First-principles data

DFT-r2SCAN run on BeHg₄Te₅, (010) film, about 9 Å thick (on the ordered crystal's own axes) finished: theoretical smallest direct gap = 1.156 eV